Simulation summary

Formula  Space group  Functional  Energy above hull [meV/atom]  Cohesive energy [eV/atom]  States at Fermi level [per eV per atom]  Unenhanced Sommerfeld coefficient [mJ/(mol K²)]  Density [g/cm³]  Formation energy with spin-orbit coupling [eV/atom]
Sc₃Mg₄Au₄  Immm  r2SCAN  53  3.58  0.51  13.3  7.60  -0.642